When HfSn6O8 in No. 148 is calculated with r²SCAN, the volume of the conventional unit cell (hexagonal axes) is 860.4 Å³ and the number of formula units Z is 3.
We ran GFN1-xTB (tight binding) on AlAs (aluminum arsenide) and found that its cell volume V (Z = 4) is 173.7 Å³.